[r2SCAN+SOC] CaSn2O3 (space group Pnma), electrons: maximum PF/τ at 300 K = 4.0 ×10¹⁰ W/(m K² s), maximum PF/τ at 600 K = 10 ×10¹⁰ W/(m K² s), maximum PF/τ at 900 K = 17 ×10¹⁰ W/(m K² s)
[r2SCAN+SOC] BaAl2Ti2O8 (space group P-3), holes: maximum PF/τ at 300 K = 20 ×10¹⁰ W/(m K² s), maximum PF/τ at 600 K = 27 ×10¹⁰ W/(m K² s), maximum PF/τ at 900 K = 25 ×10¹⁰ W/(m K² s)
[r2SCAN+SOC] AuBiYb (space group P6_3mc, hexagonal), electron carriers (remark: The undoped crystal's own electrons and holes change the coefficient by 10 μV/K or more up to 10²¹ per cm³ at 300 K, up to 10²¹ at 600 K and up to 10²¹ at 900 K, and the second set's often at heavier doping and lower temperature too. Those values hang on the overlap, and on giving electrons and holes the same relaxation time. r2SCAN can close a real gap): maximum PF/τ at 300 K = 36 ×10¹⁰ W/(m K² s), maximum PF/τ at 600 K = 79 ×10¹⁰ W/(m K² s), maximum PF/τ at 900 K = 98 ×10¹⁰ W/(m K² s)
[HSE06+SOC] InRbTe2 (space group I4/mcm, tetragonal), electron carriers: maximum PF/τ at 300 K = 11 ×10¹⁰ W/(m K² s), maximum PF/τ at 600 K = 27 ×10¹⁰ W/(m K² s), maximum PF/τ at 900 K = 43 ×10¹⁰ W/(m K² s)
[HSE06+SOC] Sr3(BO3)P (space group P63/mmc), electrons: maximum PF/τ at 900 K = 45 ×10¹⁰ W/(m K² s)
[r2SCAN+SOC] ordered MgTe0.2Se0.8 (space group I-4m2, tetragonal), free holes: maximum PF/τ at 300 K = 23 ×10¹⁰ W/(m K² s), maximum PF/τ at 600 K = 38 ×10¹⁰ W/(m K² s), maximum PF/τ at 900 K = 45 ×10¹⁰ W/(m K² s)
[r2SCAN+SOC] BMgNaO3 (space group C2/c, monoclinic), electron carriers: maximum PF/τ at 300 K = 2.9 ×10¹⁰ W/(m K² s), maximum PF/τ at 600 K = 8.2 ×10¹⁰ W/(m K² s), maximum PF/τ at 900 K = 15 ×10¹⁰ W/(m K² s)
[r2SCAN+SOC] Al4GeS7 (space group Pmn2_1, orthorhombic), electron carriers: maximum PF/τ at 300 K = 9.8 ×10¹⁰ W/(m K² s), maximum PF/τ at 600 K = 17 ×10¹⁰ W/(m K² s), maximum PF/τ at 900 K = 19 ×10¹⁰ W/(m K² s)
[r2SCAN+SOC] Sr2Ca2Bi2O (space group I4/mmm), electrons (remark: The undoped crystal's own electrons and holes change the coefficient by 10 μV/K or more up to 10¹⁸ per cm³ at 900 K, and the second set's often at heavier doping and lower temperature too. Those values hang on the gap, and on giving electrons and holes the same relaxation time. r2SCAN usually makes a gap too narrow. HSE06 gives these bands a gap of 0.75 eV): maximum PF/τ at 300 K = 2.6 ×10¹⁰ W/(m K² s), maximum PF/τ at 600 K = 8.3 ×10¹⁰ W/(m K² s), maximum PF/τ at 900 K = 19 ×10¹⁰ W/(m K² s)
[r2SCAN+SOC] δ1-LiO4PZn, free holes: maximum PF/τ at 300 K = 13 ×10¹⁰ W/(m K² s), maximum PF/τ at 600 K = 18 ×10¹⁰ W/(m K² s), maximum PF/τ at 900 K = 18 ×10¹⁰ W/(m K² s)
[r2SCAN+SOC] AsBiMg2O6 (space group Cmcm, orthorhombic), free holes: maximum PF/τ at 300 K = 17 ×10¹⁰ W/(m K² s), maximum PF/τ at 600 K = 26 ×10¹⁰ W/(m K² s), maximum PF/τ at 900 K = 29 ×10¹⁰ W/(m K² s)
[HSE06+SOC] Br4I2PdRb2 (space group I4/mmm, tetragonal), free holes: maximum PF/τ at 300 K = 10 ×10¹⁰ W/(m K² s), maximum PF/τ at 600 K = 26 ×10¹⁰ W/(m K² s), maximum PF/τ at 900 K = 39 ×10¹⁰ W/(m K² s)
[HSE06+SOC] Ca3ZnGe5O14 (space group P321), holes (remark: The holes are so heavy that they may hop rather than move in bands, which the calculation assumes): maximum PF/τ at 300 K = 15 ×10¹⁰ W/(m K² s), maximum PF/τ at 600 K = 17 ×10¹⁰ W/(m K² s), maximum PF/τ at 900 K = 16 ×10¹⁰ W/(m K² s)
[HSE06+SOC] GeF2 (space group P212121), electrons: max. power factor/τ (Seebeck magnitude ≥ 100 μV/K, T = 300 K) = 8.3 ×10¹⁰ W/(m K² s)
[r2SCAN+SOC] wurtzstannite Cu2S4SnZn, free holes (remark: The undoped crystal's own electrons and holes change the coefficient by 10 μV/K or more up to 10¹⁹ per cm³ at 600 K and up to 10²⁰ at 900 K, and the second set's often at heavier doping and lower temperature too. Those values, of which some even have their sign reversed, hang on the gap, and on giving electrons and holes the same relaxation time. r2SCAN usually makes a gap too narrow. HSE06 gives these bands a gap of 1.22 eV): max. power factor/τ (Seebeck magnitude ≥ 100 μV/K, T = 300 K) = 6.3 ×10¹⁰ W/(m K² s)
[r2SCAN+SOC] GaS (space group P-6m2, hexagonal), free holes: maximum PF/τ at 300 K = 7.7 ×10¹⁰ W/(m K² s), maximum PF/τ at 600 K = 17 ×10¹⁰ W/(m K² s)